Simulation summary

MACE-MPA-0 (machine-learned potential) run on monoclinic Cu2SiS3, under +3.6% shear between [010] and [100] finished: lowest optical phonon at the zone centre (negative if imaginary) = 58.78 cm⁻¹
r2SCAN meta-GGA run on Co-Ga compound Co2Ga (Pnma) finished: magnetisation = 0.99 T, spin polarisation at Fermi level = -2 %
r2SCAN meta-GGA run on a-SiO2-GeO2-B2O3-La2O3 (16.7 mol% GeO2, 6.1 mol% B2O3 and 5 mol% La2O3, balance SiO2) (remark: a learned potential made the glass) finished: static dielectric constant = 5.462
BEEF-vdW run on Li2ZnGeS4 (Aem2) (remark: doubtful) finished: mean electron effective mass = 0.83 electron masses
GW (G0W0@r2SCAN) run on lead scandium tantalum oxide Pb2ScTaO6 (Pmm2) finished: calculated smallest direct gap = 3.605 eV
GGA-PBEsol run on calcium ruthenium oxide CaRuO4 (I4_1/a) (remark: not the ground state) finished: formation energy = -1.66 eV per atom
r2SCAN meta-GGA run on lanthanum palladium silicide La2Pd5Si (I4mm) finished: states at the Fermi level = 0.11 per eV per atom
GGA-PBEsol run on rubidium actinium bismuth sulfide Rb2AcBiS4 (P2/m), external pressure of 6 GPa finished: lowest optical phonon at the zone centre (negative if imaginary) = 44.68 cm⁻¹, mean electronic relative permittivity = 6.120, long-wavelength refractive index (mean over directions) = 2.474
r2SCAN+rVV10 run on rubidium yttrium gallium bromide Rb2YGaBr6 (P2_1/c) finished: field gradient Vzz (Rb) = -1.32 ×10²¹ V/m², field gradient's asymmetry (Rb) = 0.30, quadrupole coupling size (Rb) = 4.25 MHz, highest NQR line (Rb) = 2.16 MHz, field gradient Vzz (Y) = 0.90 ×10²¹ V/m², field gradient's asymmetry (Y) = 0.47
r2SCAN+rVV10 run on barium magnesium bismuth antimonide BaMgBiSb (I4/mmm) finished: field gradient Vzz (Ba) = 1.32 ×10²¹ V/m², field gradient's asymmetry (Ba) = 0.00, quadrupole coupling size (Ba) = 7.51 MHz, highest NQR line (Ba) = 3.75 MHz, field gradient Vzz (Mg) = 0.12 ×10²¹ V/m², field gradient's asymmetry (Mg) = 0.00
r2SCAN+U run on AgCoPO4 (P-1) finished: bulk modulus = 92 GPa
r2SCAN meta-GGA run on scandium indium oxide Sc2InO (P6_3/mmc) finished: net magnetic moment = 0.00 μB per atom
r2SCAN+U run on silver iron scandium oxide Ag2FeScO4 (P-3m1) finished: rms displacement at 298 K (Ag, c) = 0.070 Å, rms displacement at 298 K (Ag, perpendicular to c) = 0.117 Å, rms displacement at 298 K (Fe, c) = 0.085 Å, rms displacement at 298 K (Fe, perpendicular to c) = 0.073 Å, rms displacement at 298 K (Sc, c) = 0.092 Å, rms displacement at 298 K (Sc, perpendicular to c) = 0.063 Å
r2SCAN+U+rVV10 run on V2ICl5 (P1) finished: formation energy = -1.30 eV per atom
GGA-PBEsol run on W-Ru-Ir compound WRuIr2 (I4/mmm) finished: resistivity at 300 K = 15.5 μΩ cm
HSE06 hybrid DFT run on cubic BAs (F-43m), V_{B}–Be_{B} center (remark: shallow levels aren't counted) finished: highest stable charge = 0 e, lowest stable charge = -3 e
r2SCAN + spin-orbit coupling run on rhodium tantalum oxide RhTaO4 (I4_1md) (remark: The undoped crystal's own electrons and holes change the coefficient by 10 μV/K or more up to 10¹⁸ per cm³ at 900 K, and the second set's often at heavier doping and lower temperature too. Those values hang on the gap, and on giving electrons and holes the same relaxation time. r2SCAN usually makes a gap too narrow. HSE06 gives these bands a gap of 2.72 eV) finished: undoped Seebeck coefficient (600 K) = 197 μV/K, undoped Seebeck coefficient (900 K) = 143 μV/K
r2SCAN meta-GGA run on beta-OsP4 finished: calculated band gap = 1.47 eV [expt.: band gap = 0.6 eV (h, triclinic, powder, 450 to 500 K, thermal gap, twice the resistivity activation energy, resistivity vs temperature)]
r2SCAN+rVV10 run on C11H8Cl2N2OS (P-1) finished: calculated least direct gap = 3.67 eV
r2SCAN meta-GGA run on K3VO2S2 (P2_1/c) finished: elastic constant (C11) = 34.2 GPa, elastic constant (C12) = 14.7 GPa, elastic constant (C13) = 10.6 GPa, elastic constant (C22) = 52.1 GPa, elastic constant (C23) = 14.4 GPa, elastic constant (C33) = 41.1 GPa
r2SCAN meta-GGA run on calcium cobalt iridium phosphide CaCoIrP2 (I-4m2) finished: plasma frequency = 2.86 eV, rms Fermi velocity = 3.75 ×10⁵ m/s, resistivity times mean free path = 24.3 ×10⁻¹⁶ Ω m², lowest plasma frequency = 2.54 eV, highest plasma frequency = 3.40 eV, resistivity times mean free path along best axis = 18.2 ×10⁻¹⁶ Ω m²
GGA-PBEsol run on strontium hafnium sulfide Sr2HfS4 (Pbam) finished: calculated smallest direct gap = 1.299 eV
r2SCAN+SOC run on cadmium tungsten nitride CdWN2 (P6_3/mmc) finished: volume = 11.3 Å³ per atom
r2SCAN+U run on MgCrO(PO4) (C2/c) finished: gap slope with pressure = 23.2 meV/GPa, calculated gap slope with log volume = -3.16 eV, calculated least direct gap slope with log volume = -3.35 eV, log moment slope with log volume = 0.15, hydrostatic bulk modulus = 136 GPa
r2SCAN meta-GGA run on Mg-Ir-Cu compound Mg4IrCu3 (P4/mmm), neutral V_{Mg}, 32-site supercell finished: density of states within about 0.4 eV of the Fermi level = 0.366 states/eV per atom
r2SCAN+rVV10 with HSE06 band edges run on strontium indium phosphide SrIn2P2 (P6_3/mmc), C_{P}, defect formation energy minimized over growth conditions finished: formation energy with Fermi level at valence band top (charge 0) = 2.31 eV, formation energy with Fermi level at valence band top (charge -1) = 2.33 eV
r2SCAN+U run on ZnMnO(PO4) (C2/c), at 300 K finished: cubic forces at classical thermal displacements percent of harmonic = 14, four phonon percent of heat carrying phonons scattering = 23, tunnelling percent of conductivity = 26
GW (G0W0@r2SCAN) run on α-PbO2-type ZnF2 finished: calculated least direct gap = 8.13 eV, quasiparticle weight at valence top = 0.81, quasiparticle weight at conduction bottom = 0.87, calculated band gap with spin-orbit coupling = 8.12 eV, calculated least direct gap with spin-orbit coupling = 8.12 eV [expt.: ZnF2 (P42/mnm): band gap = 7.0 eV]
r2SCAN meta-GGA run on rubidium lead niobium oxide Rb2PbNb2O7 (Imm2) finished: field gradient Vzz (Nb) = -8.82 ×10²¹ V/m², field gradient's asymmetry (Nb) = 0.70, quadrupole coupling size (Nb) = 68.3 MHz, highest NQR line (Nb) = 10.9 MHz
r2SCAN+rVV10 run on Cs3GeS3 (C2/m) finished: elastic constant (C44) = 14.6 GPa, elastic constant (C55) = 13.8 GPa, elastic constant (C66) = 8.8 GPa, elastic constant (C15) = 6.2 GPa, elastic constant (C25) = 0.5 GPa, elastic constant (C35) = 3.3 GPa
r2SCAN+rVV10 run on C7H3AgN2O6 (P2_1/c), (010) slab, terminated by O over ON finished: surface energy = 0.18 J/m²
r2SCAN meta-GGA run on MgSeO3·2H2O (P2_1/c) finished: field gradient Vzz (Mg) = -0.97 ×10²¹ V/m², field gradient's asymmetry (Mg) = 0.81, quadrupole coupling size (Mg) = 4.67 MHz, highest NQR line (Mg) = 1.27 MHz, field gradient Vzz (Se) = -35.5 ×10²¹ V/m², field gradient's asymmetry (Se) = 0.08